Computed values

- SrCa3Ag6In2 (Pm): LDA (remark: doubtful: it includes the strain energy of another functional's geometry) E_f -0.33 eV/atom
- Zr2FeNiSb2 (I-42d, tetragonal): r2SCAN ΔE_hull 0.0 meV atom⁻¹, atomisation energy per atom 4.98 eV/atom, crystal density 7.95 g cm⁻³, formation enthalpy with spin-orbit coupling -0.679 eV/atom
- CoTe (cobalt(II) telluride) (P63/mmc, hexagonal): r2SCAN Co-3d N(EF) per eV per Co atom 0.41, Te-5s N(EF) per eV per Te atom 0.007, Te-5p N(EF) per eV per Te atom 0.18
- Hf2Pt2GaSb (I-42d, tetragonal): r2SCAN ΔE_hull 0.0 meV atom⁻¹, atomisation energy per atom 5.99 eV/atom, crystal density 12.73 g cm⁻³, formation enthalpy with spin-orbit coupling -1.076 eV/atom